Simulation summary

The 99Ru Mössbauer resonance in tetragonal Mn6RuRh (P4/mmm) was studied in r²SCAN, where its Ru Mössbauer isomer shift with respect to ruthenium metal equals -0.17 mm/s, its signed quadrupole coupling constant (QCC) of Ru equals 0.28 mm/s, its principal component of the electric field gradient at the ruthenium site equals 3.62 ×10²¹ V/m² and its ηQ(Ru) equals 0.00. Within r²SCAN, the 99Ru Mössbauer resonance in rhombohedral Mg6RuZn12 (R-3) is found to have a Ru Mössbauer isomer shift with respect to ruthenium metal of -0.43 mm/s, a signed quadrupole coupling constant (QCC) of Ru of -0.37 mm/s, a principal component of the electric field gradient at the ruthenium site of -4.78 ×10²¹ V/m² and a ηQ(Ru) of 0.00. Within r²SCAN, the 99Ru Mössbauer resonance in triclinic AuRu(SO4)2 (P-1) is found to have a Ru Mössbauer isomer shift with respect to ruthenium metal of -0.73 mm/s, a signed quadrupole coupling constant (QCC) of Ru of -1.28 mm/s, a principal component of the electric field gradient at the ruthenium site of -16.5 ×10²¹ V/m² and a ηQ(Ru) of 0.56. The 99Ru Mössbauer resonance in tetragonal EuRuGa (P4/nmm) was studied in r²SCAN, where its Ru Mössbauer isomer shift with respect to ruthenium metal equals -0.47 mm/s, its signed quadrupole coupling constant (QCC) of Ru equals 0.67 mm/s, its principal component of the electric field gradient at the ruthenium site equals 8.68 ×10²¹ V/m² and its ηQ(Ru) equals 0.00. Within r²SCAN, the 99Ru Mössbauer spectrum of Ta3NbRu2 (Cmmm) is found to have a Ru Mössbauer isomer shift with respect to ruthenium metal of -0.01 mm/s, a signed quadrupole coupling constant (QCC) of Ru of 0.46 mm/s, a principal component of the electric field gradient at the ruthenium site of 5.99 ×10²¹ V/m² and a ηQ(Ru) of 0.05. Within r²SCAN, the 99Ru Mössbauer resonance in orthorhombic RuIr2Ga3 (Cmmm) is found to have a Ru Mössbauer isomer shift with respect to ruthenium metal of -0.64 mm/s. Within r²SCAN, the 99Ru Mössbauer resonance in cubic Ru2CrGa (Fm-3m) is found to have a Ru Mössbauer isomer shift with respect to ruthenium metal of -0.32 mm/s, a signed quadrupole coupling constant (QCC) of Ru of 0.04 mm/s, a principal component of the electric field gradient at the ruthenium site of 0.49 ×10²¹ V/m² and a ηQ(Ru) of 0.00. Within r²SCAN, the 99Ru Mössbauer resonance in cubic TiTaFeRu (F-43m) is found to have a Ru Mössbauer isomer shift with respect to ruthenium metal of 0.26 mm/s, a signed quadrupole coupling constant (QCC) of Ru of -0.09 mm/s, a principal component of the electric field gradient at the ruthenium site of -1.11 ×10²¹ V/m² and a ηQ(Ru) of 0.00. Within r²SCAN, the 99Ru Mössbauer spectrum of ScRu2In (Fm-3m) is found to have a Ru Mössbauer isomer shift with respect to ruthenium metal of -0.51 mm/s and a signed quadrupole coupling constant (QCC) of Ru of 0.00 mm/s. Within r²SCAN, the 99Ru Mössbauer resonance in orthorhombic Sc2FeRu2Rh3B2 (Pbam) is found to have a Ru Mössbauer isomer shift with respect to ruthenium metal of -0.19 mm/s, a signed quadrupole coupling constant (QCC) of Ru of -0.35 mm/s, a principal component of the electric field gradient at the ruthenium site of -4.46 ×10²¹ V/m² and a ηQ(Ru) of 0.82. Within r²SCAN, the 99Ru Mössbauer resonance in monoclinic Y4RuCu (C2/c) is found to have a Ru Mössbauer isomer shift with respect to ruthenium metal of 0.20 mm/s, a signed quadrupole coupling constant (QCC) of Ru of 1.02 mm/s, a principal component of the electric field gradient at the ruthenium site of 13.2 ×10²¹ V/m² and a ηQ(Ru) of 0.66. Within r²SCAN, the 99Ru Mössbauer resonance in triclinic La3RuIn (P-1) is found to have a Ru Mössbauer isomer shift with respect to ruthenium metal of -0.05 mm/s, a signed quadrupole coupling constant (QCC) of Ru of -1.36 mm/s and a ηQ(Ru) of 0.75. Within r²SCAN, the 99Ru Mössbauer spectrum of Ru2Rh3Pt3 (Immm) is found to have a Ru Mössbauer isomer shift with respect to ruthenium metal of -0.13 mm/s, a signed quadrupole coupling constant (QCC) of Ru of -0.14 mm/s, a principal component of the electric field gradient at the ruthenium site of -1.74 ×10²¹ V/m² and a ηQ(Ru) of 0.04. Within r²SCAN, the 99Ru Mössbauer spectrum of Sr2ZnRuO5 (Cmc21) is found to have a Ru Mössbauer isomer shift with respect to ruthenium metal of -0.26 mm/s, a signed quadrupole coupling constant (QCC) of Ru of 0.57 mm/s, a principal component of the electric field gradient at the ruthenium site of 7.41 ×10²¹ V/m² and a ηQ(Ru) of 0.02. Within r²SCAN, the 99Ru Mössbauer spectrum of Ba3Fe2RuO9 (P-3m1) is found to have a Ru Mössbauer isomer shift with respect to ruthenium metal of 0.20 mm/s, a signed quadrupole coupling constant (QCC) of Ru of -0.15 mm/s, a principal component of the electric field gradient at the ruthenium site of -1.87 ×10²¹ V/m² and a ηQ(Ru) of 0.00. The 99Ru Mössbauer spectrum of Ru2Zn6Ga (C2/m) was studied in r²SCAN, where its Ru Mössbauer isomer shift with respect to ruthenium metal equals -0.64 mm/s, its signed quadrupole coupling constant (QCC) of Ru equals 0.50 mm/s, its principal component of the electric field gradient at the ruthenium site equals 6.44 ×10²¹ V/m² and its ηQ(Ru) equals 0.99.